Simulation summary

r²SCAN gives La12Ni6Si in Im-3 an energy above the ground-state hull of 36 meV per atom, a cohesion energy of 4.46 eV/atom, a density of states at the Fermi level of 1.03 per eV per atom, a bare electronic specific heat coefficient γ of 46.2 mJ/(mol K²) and a density of 6.54 g/cm^3. PET-MAD, harmonic, at constant volume, on a structure that the potential relaxed and DFT didn't predicts that Zr2TiN4 in C2/m has a harmonic phonon heat capacity at 298 K calculated with a machine-learned potential of 128.8 J/(mol K). r²SCAN gives Pd2Zn3Al2 in C2/m an energy above the ground-state hull of 51 meV per atom, a cohesion energy of 3.32 eV/atom, a density of states at the Fermi level of 0.18 per eV per atom, a bare electronic specific heat coefficient γ of 2.87 mJ/(mol K²) and a density of 7.76 g/cm^3. r²SCAN gives quadruple perovskite SrCu3Ru4O12 a C_v(50 K) of 38 J/(mol K), a C_v(100 K) of 142 J/(mol K), a C_v(200 K) of 302 J/(mol K), a C_v(298 K) of 386 J/(mol K), a C_v(600 K) of 466 J/(mol K) and a C_v(1000 K) of 486 J/(mol K). PBEsol+DMFT predicts that Co2Pt4AuCu in P4mm has an electronic specific heat coefficient of 108.40 mJ/(mol K²). PBEsol+DMFT predicts that HfTiRhAu3 in P4mm has an electronic specific heat coefficient of 12.324 mJ/(mol K²). PBEsol+DMFT predicts that VNi5As in P4/mmm has an electronic specific heat coefficient of 35.980 mJ/(mol K²). r²SCAN predicts that Y2RuGa6 in P-3m1 has an energy above the ground-state hull of 107 meV per atom, a cohesion energy of 4.06 eV/atom, a density of states at the Fermi level of 0.64 per eV per atom, a bare electronic specific heat coefficient γ of 13.59 mJ/(mol K²) and a density of 7.08 g/cm^3.